{"compound": "AuCs2Br", "space_group": "P4/mmm", "method": "r2SCAN+rVV10", "calculated least direct gap with spin-orbit coupling [eV]": 2.71}
{"compound": "AlCdCuTe3", "space_group": "C2221", "method": "a search for surface states (r2SCAN)", "remark": "may differ on a face or cut of like energy", "calculated semilocal surface band gap [eV]": 1.34}
{"compound": "VMg2Cl6", "space_group": "C2/m", "method": "r2SCAN+U+rVV10", "mean Bader basin volume (Mg) [Å³]": 5.4, "mean Bader basin volume (V) [Å³]": 11.3, "mean Bader basin volume (Cl) [Å³]": 29.2}
{"compound": "IrMgBa3O6", "space_group": "R-3c", "method": "r2SCAN", "mean on site force constant (Ba) [N/m]": 108, "mean on site force constant (Mg) [N/m]": 118, "mean on site force constant (Ir) [N/m]": 583, "mean on site force constant (O) [N/m]": 146}
{"compound": "delafossite ScCuO2", "space_group": "R-3m", "system": "+1.5% biaxial strain in the (11-20) plane, other dimensions held", "method": "HSE06", "mean distance to the nearest neighbour [Å]": 1.927, "shortest distance from O to its first shell of neighbours [Å]": 1.858, "longest distance from O to its first shell of neighbours [Å]": 1.858}
{"compound": "Pm-3m MgAu(110) on Fm-3m MgO(100), fit 2", "method": "r2SCAN+rVV10", "remark": "this method failed a lab check: work of separation", "work of separation [J/m²]": 0.612}
{"compound": "Ag3RhP2O8", "space_group": "C2/m", "method": "r2SCAN+SOC", "undoped conductivity over relaxation time (900 K) [×10¹⁸ per Ω m s]": 0.00053}
{"compound": "BiCaO3", "space_group": "R-3", "method": "r2SCAN", "sunlight absorbed by an opaque piece [%]": 81, "daylight through a 10 nm film [%]": 86, "width of hyperbolic range [eV]": 0.48, "mean interband ε2 from 800 to 2500 nm": 1.4}
{"compound": "YRbFr2Br6", "space_group": "Fm-3m", "method": "r2SCAN+rVV10", "mean Bader basin volume (Fr) [Å³]": 50.6, "mean Bader basin volume (Rb) [Å³]": 25.6, "mean Bader basin volume (Y) [Å³]": 14.3, "mean Bader basin volume (Br) [Å³]": 45.4}
{"compound": "IrSi(010) (Pnma)/ZrSe3(001) (P21/m)", "method": "r2SCAN+rVV10", "shortest distance across [Å]": 2.36, "interface dipole [eV]": 0.17}
{"compound": "tetragonal yttrium tantalate", "space_group": "I41/a", "system": "Ta monovacancy (V_Ta)", "method": "HSE06", "transition level above valence band (0/-1) [eV]": 2.25, "transition level below conduction band (0/-1) [eV]": 3.80, "transition level above valence band (-1/-2) [eV]": 2.35, "transition level below conduction band (-1/-2) [eV]": 3.70}
{"compound": "Al4IrCeSi2", "space_group": "P4/mmm", "method": "r2SCAN", "mean Bader basin volume (Ce) [Å³]": 21.2, "mean Bader basin volume (Ir) [Å³]": 40.3, "mean Bader basin volume (Al) [Å³]": 7.2, "mean Bader basin volume (Si) [Å³]": 26.7}
{"compound": "MgCl2·2H2O", "space_group": "C2/m", "method": "r2SCAN+rVV10", "remark": "without LO-TO splitting", "highest zone-center phonon frequency [cm-1]": 3598}
{"compound": "Sr2AlSi", "space_group": "Amm2", "method": "r2SCAN", "energy above hull [meV/atom]": 20, "cohesive energy [eV/atom]": 3.39, "density [g/cm³]": 3.13}
{"compound": "ordered TiSi0.75Ge0.25", "space_group": "Cm", "method": "PET-MAD-S 1.6 (machine-learned potential)", "shear modulus (Hill average) [GPa]": 83.50, "Young's modulus (Hill average) [GPa]": 208.0, "highest zone-centre vibration of the computed cell [cm⁻¹]": 431.7, "energy of mixing from TiSi and TiGe in the Cmcm structure [meV/atom]": 8.732, "Poisson's ratio (Hill average)": 0.246, "longitudinal speed of sound in a polycrystal [km/s]": 7.191}
{"compound": "VCa2O4Cl", "space_group": "Pbcm", "system": "Mo-for-vanadium substitution (Mo_V)", "method": "r2SCAN with HSE06 band edges", "zero phonon line (hole capture at charge 0) [eV]": 3.58, "relaxation energy (hole capture at charge 0) [eV]": 1.29, "mean phonon energy (hole capture at charge 0) [meV]": 61, "lower bound on the Huang Rhys factor (hole capture at charge 0)": 21.2, "classical barrier to nonradiative capture (hole capture at charge 0) [eV]": 1.02, "emission peak if radiative (hole capture at charge 0) [eV]": 2.29}
{"compound": "K2IrBr6 (potassium hexabromoiridate(IV))", "space_group": "Fm-3m", "system": "neutral Br monovacancy (V_Br), supercell of 36 atoms", "method": "r2SCAN+SOC", "density of states within about 0.4 eV of the Fermi level [states/eV per atom]": 0.391}
{"compound": "film of Cr3Si on Si(001), with Ca segregated at the interface", "method": "r2SCAN", "interface energy [J/m²]": 1.42}
{"compound": "HfS3/MoSTe vdW heterojunction", "method": "r2SCAN+rVV10 with HSE06 band edges", "remark": "unreliable, as it has next to no gap", "electron barrier from the lower sheet into the upper [eV]": -1.072}
{"compound": "Hf2O3 (hafnium sesquioxide)", "space_group": "P-4m2", "system": "(001) face", "method": "r2SCAN", "work function [eV]": 3.14}
{"compound": "MoCu2Se4", "space_group": "Aem2", "method": "PET-OMat-S (machine-learned potential)", "remark": "doubtful: it includes the strain energy of another functional's geometry", "energy relative to the I-42m order [meV/atom]": 244.5}
{"compound": "BiRh2Mg", "space_group": "I4/mmm", "method": "r2SCAN", "shear modulus [GPa]": 57.6, "Young's modulus [GPa]": 152, "Poisson ratio": 0.32, "density [g/cm³]": 10.9, "hydrostatic bulk modulus [GPa]": 139, "universal anisotropy index": 0.48}
{"compound": "BaNbO16I5", "space_group": "Cc", "method": "r2SCAN", "electron density of states mass [m_e]": 7.8, "effective density of conduction states at 300 K [per cm³]": 5.5e+20, "distance to the next conduction band [eV]": 0.00, "hole mass [m_e]": 6.4, "hole density of states mass [m_e]": 9.1, "effective density of valence states at 300 K [per cm³]": 6.9e+20}
{"compound": "ordered KBr0.625Cl0.375", "space_group": "R-3m", "method": "r2SCAN+rVV10", "electron density of states mass [m_e]": 0.40, "effective density of conduction states at 300 K [per cm³]": 6.5e+18, "distance to the next conduction band [eV]": 1.10, "hole mass [m_e]": 4.6, "hole density of states mass [m_e]": 6.2, "effective density of valence states at 300 K [per cm³]": 3.9e+20}
{"compound": "Pb5Ge3O11 (lead germanate)", "space_group": "P3", "method": "B3LYP", "bulk modulus [GPa]": 28, "expt.": "bulk modulus = 39.44 GPa (trigonal, single crystal, 298 K, Hill average of single-crystal constants, adiabatic, resonance)"}
{"compound": "Ba5Ga", "space_group": "P4/mmm", "method": "optPBE-vdW", "density of states within about 0.2 eV of the Fermi level [states/eV per atom]": 1.496}
{"compound": "CoMoSi", "space_group": "Pnma", "method": "AM05", "calculated band gap [eV]": 0.00}
{"compound": "Al(100) (Fm-3m)/Cu2ZnSnSe4(100) (I-4)", "method": "r2SCAN+rVV10", "shortest distance across [Å]": 2.44, "interface dipole [eV]": -0.29}
{"compound": "Ta2PtS2Se4", "space_group": "P3m1", "method": "r2SCAN+D3(BJ)", "volume [Å³/atom]": 21.6}
{"compound": "MoTe4Br", "space_group": "P-1", "method": "HSE06+SOC", "undoped Seebeck coefficient (600 K) [μV/K]": -479, "undoped Seebeck coefficient (900 K) [μV/K]": -344}
{"compound": "La2AuSb", "space_group": "Cmcm", "method": "r2SCAN+rVV10", "field gradient Vzz (Sb) [×10²¹ V/m²]": 1.32, "quadrupole coupling size (Sb) [MHz]": 17.3, "highest NQR line (Sb) [MHz]": 5.08}
{"compound": "Sr2IrGa", "space_group": "R3m", "method": "r2SCAN", "density [g/cm³]": 5.503, "mean distance to the nearest neighbour [Å]": 2.863, "lattice constant a [Å]": 4.306, "mean distance from the Ir site to its 3 nearest neighbours [Å]": 2.486}